Calculated properties

Sr2NiReO6 [I4/m]
functional: r²SCAN+U
absorption of a small sphere in water (400 to 700 nm): 1.2 μm²/μm³
absorption of a small sphere in water (700 to 1350 nm): 0.38 μm²/μm³

monoclinic Mg₈RuAg₂ [No. 12]
functional: r2SCAN
nearest neighbours (Mg–Ru): 2.68 Å
nearest neighbours (Mg–Ag): 2.79 Å
nearest neighbours (Mg–Mg): 2.86 Å

CaAgSn2S4 [P2/m]
functional: r2SCAN
interband ε2 (0.5 eV): 7.5
interband ε2 (0.75 eV): 11
interband ε2 (1 eV): 5.6
interband ε2 (1.25 eV): 0.40
interband ε2 (1.5 eV): 0.85
interband ε2 (2 eV): 6.8

TiSi3C4 [P-4m2]
functional: PBEsol
elastic constant C13: 138.3 GPa
elastic constant C33: 342.9 GPa
elastic constant C44: 74.86 GPa
Poisson's ratio (Hill average): 0.299
longitudinal speed of sound in a polycrystal: 9.854 km/s
transverse speed of sound in a polycrystal: 5.272 km/s